First-principles data

Formula; Space group; Method; Remark; Result
MgGeN2; R-3m; PET-MAD-S 1.6 (machine-learned potential); -; "volume of the conventional unit cell (hexagonal axes) 112.2 Å³; number of formula units Z 3"
AlB3N3As; R3m; BEEF-vdW; -; "volume of the conventional unit cell (hexagonal axes, 24 atoms) 217.6 Å³; volume per atom 9.065 Å³"
C12H10N2Te2; P1; rVV10; doubtful: the cell isn't fully relaxed; "volume of the conventional unit cell (Z = 1) 302.2 Å³; volume per atom 11.62 Å³"
Ni3N; P-6m2; DFT-LDA; -; "volume of the conventional unit cell 36.50 Å³; number of formula units Z 1"
InGa2N3; C222; GFN1-xTB (tight binding); -; "volume of the conventional unit cell (Z = 4) 339.3 Å³; volume per atom 14.14 Å³"
BaNb2O6; Pmc21; r²SCANh; -; volume of the conventional unit cell (18 atoms) 250.7 Å³
Sr4H4Br3Cl; I4mm; PET-OMAD-S (machine-learned potential); -; "volume of the conventional unit cell 488.3 Å³; number of atoms in the cell 24"
Mg2AgAlS4; I-4; GGA-PBEsol; -; "volume of the conventional unit cell 345.6 Å³; number of atoms in the cell 16"
CuIn; C2/m; r²SCAN; -; volume of the conventional unit cell (20 atoms) 345.2 Å³
Na2Zn2TeO6; C2221; r²SCAN; -; "volume of the conventional unit cell 534.2 Å³; number of atoms in the cell 44"
ScFe2; Imma; r²SCAN; -; volume of the conventional unit cell (Z = 4) 187.0 Å³
Fe4Al4Ge; P4/m; r²SCAN; -; volume of the conventional unit cell (Z = 1) 120.4 Å³
CuWS2Se2; P-3m1; rev-vdW-DF2; -; "volume of the conventional unit cell 108.5 Å³; number of atoms in the cell 6"
CsCu6O8; P4/m; r²SCAN; -; "volume of the conventional unit cell 201.4 Å³; number of formula units Z 1"
Cu2HgSnTe2S2; Fmm2; r²SCAN+rVV10; -; "volume of the conventional unit cell (Z = 4) 806.4 Å³; volume per atom 25.20 Å³"
MnBi2FeO6; R-3; r²SCAN; -; volume of the conventional unit cell (hexagonal axes, 30 atoms) 358.1 Å³
Mg7Sn; P-6m2; OFR2; -; "volume of the conventional unit cell 175.5 Å³; number of formula units Z 1"
Fe2CoPd5; P4/mmm; EAM (force field); -; volume of the conventional unit cell (8 atoms) 109.2 Å³
BrI; Cmcm; PET-MAD-S 1.6+D3(BJ) (machine-learned potential); -; "volume of the conventional unit cell (8 atoms) 290.7 Å³; volume per atom 36.34 Å³"
Eu2Zn2As3; C2/m; r²SCAN; -; "volume of the conventional unit cell 637.8 Å³; number of formula units Z 4"
ordered SnS0.25Te0.75; Pm; optB88-vdW; -; volume of the conventional unit cell (8 atoms) 266.1 Å³
Li3LaU2Se6; C2/m; r²SCAN; -; volume of the conventional unit cell (Z = 2) 603.8 Å³
La2Ru3Co; R-3m; BEEF-vdW; -; "volume of the conventional unit cell (hexagonal axes) 337.3 Å³; number of formula units Z 3"
Sm3O4Br; Cmcm; GGA-PBE; -; "volume of the conventional unit cell 610.9 Å³; number of formula units Z 4"
ordered K1.5Na0.5ZnSe2; Cm; r²SCAN+rVV10+SOC; -; volume of the conventional unit cell (20 atoms) 549.1 Å³
IrCo5; C2/m; GGA-PBEsol; -; "volume of the conventional unit cell 133.2 Å³; number of formula units Z 2"
BaSrAg2P2; P-3m1; N12; -; "volume of the conventional unit cell 141.3 Å³; number of formula units Z 1; volume per atom 23.54 Å³"
NaNiCl3; R-3; r²SCAN; -; volume of the conventional unit cell (hexagonal axes, Z = 6) 633.4 Å³
Al4SnSb; P4/mmm; MACE-MPA-0 (machine-learned potential); -; volume of the conventional unit cell (6 atoms) 138.9 Å³
InSbS; C2/m; rVV10; -; "volume of the conventional unit cell 362.9 Å³; number of formula units Z 4"
Na2TiO3; C2/c; HSE; -; "volume of the conventional unit cell 321.6 Å³; number of atoms in the cell 24"
YK2BiSeS3; Pm; GGA-PBEsol; -; "volume of the conventional unit cell 212.8 Å³; number of atoms in the cell 8"